{"compound": "MnPtCu4", "space_group": "C2/m", "method": "r2SCAN+SOC", "magnetocrystalline anisotropy K [MJ/m³]": 0.58, "MAE [meV per magnetic atom]": 0.28}
{"compound": "K3Na3CrBr8", "space_group": "C2/m", "method": "r2SCAN+SOC", "magnetocrystalline anisotropy K [MJ/m³]": 0.065, "MAE [meV per magnetic atom]": 0.19, "magnetization due to electron spin [T]": 0.10}
{"compound": "FePd3", "space_group": "I4/mmm", "method": "r2SCAN+SOC", "magnetocrystalline anisotropy K [MJ/m³]": -1.75, "MAE [meV per magnetic atom]": -0.63, "magnetization due to electron spin [T]": 0.84, "measured": "FePd3 (Cu3Au type, Pm-3m): saturation moment per atom 1.06 μB (300 K)"}
{"compound": "Sc2MnGa3", "space_group": "P6_3/mmc", "method": "r2SCAN+SOC", "magnetocrystalline anisotropy K [MJ/m³]": 0.17, "MAE [meV per magnetic atom]": 0.11, "anisotropy field B_a [T]": 1.7, "magnetic hardness parameter √(K/(μ₀M_s²))": 1.87, "theoretical limit of the magnetic energy product (BH)_max [kJ/m³]": 12, "magnetization due to electron spin [T]": 0.24}
{"compound": "Sr2AgF8", "space_group": "Immm", "method": "r2SCAN+SOC", "magnetocrystalline anisotropy K [MJ/m³]": 0.022, "MAE [meV per magnetic atom]": 0.0097}
{"compound": "MnTiO3", "space_group": "Cmcm", "method": "r2SCAN+SOC", "magnetocrystalline anisotropy K [MJ/m³]": 0.11, "MAE [meV per magnetic atom]": 0.050}
{"compound": "V2Ni9Cu", "space_group": "P4/mmm", "method": "r2SCAN+SOC", "magnetocrystalline anisotropy K [MJ/m³]": -0.064, "MAE [meV per magnetic atom]": -0.052}
{"compound": "KCrP2S7", "space_group": "C2", "method": "r2SCAN+SOC", "magnetocrystalline anisotropy K [MJ/m³]": 0.0051, "MAE [meV per magnetic atom]": 0.0084}
{"compound": "PdV4Te8", "space_group": "R-3m", "method": "r2SCAN+SOC", "magnetocrystalline anisotropy K [MJ/m³]": -1.22, "MAE [meV per magnetic atom]": -0.63, "magnetization due to electron spin [T]": 0.05}
{"compound": "MnRh4Ga5", "space_group": "P4/mmm", "method": "r2SCAN+SOC", "magnetocrystalline anisotropy K [MJ/m³]": 0.77, "MAE [meV per magnetic atom]": 0.65, "anisotropy field B_a [T]": 8.0, "magnetic hardness parameter √(K/(μ₀M_s²))": 4.08, "theoretical limit of the magnetic energy product (BH)_max [kJ/m³]": 12, "magnetization due to electron spin [T]": 0.24}
{"compound": "RhPd6Ag", "space_group": "C2/m", "method": "r2SCAN+SOC", "magnetocrystalline anisotropy K [MJ/m³]": 0.59, "MAE [meV per magnetic atom]": 0.44, "anisotropy field B_a [T]": 4.3, "magnetic hardness parameter √(K/(μ₀M_s²))": 2.50, "theoretical limit of the magnetic energy product (BH)_max [kJ/m³]": 24, "magnetization due to electron spin [T]": 0.34}
{"compound": "Ni12ZnIn3", "space_group": "P4/mmm", "method": "r2SCAN+SOC", "magnetocrystalline anisotropy K [MJ/m³]": 0.087, "MAE [meV per magnetic atom]": 0.0089, "anisotropy field B_a [T]": 0.83, "magnetic hardness parameter √(K/(μ₀M_s²))": 1.26, "theoretical limit of the magnetic energy product (BH)_max [kJ/m³]": 14, "magnetization due to electron spin [T]": 0.26}
{"compound": "Sc2MnGe2", "space_group": "P4/mbm", "method": "r2SCAN+SOC", "magnetocrystalline anisotropy K [MJ/m³]": 0.30}
{"compound": "Fe4CoPtSi2", "space_group": "P-4m2", "method": "r2SCAN+SOC", "magnetocrystalline anisotropy K [MJ/m³]": -0.86, "MAE [meV per magnetic atom]": -0.10, "magnetization due to electron spin [T]": 1.37}
{"compound": "Ti2CoNiRh2Al2", "space_group": "P-4m2", "method": "r2SCAN+SOC", "magnetocrystalline anisotropy K [MJ/m³]": 0.056, "MAE [meV per magnetic atom]": 0.037}
{"compound": "Mn2TiO6", "space_group": "C2/m", "method": "r2SCAN+SOC", "magnetocrystalline anisotropy K [MJ/m³]": 0.43, "MAE [meV per magnetic atom]": 0.13}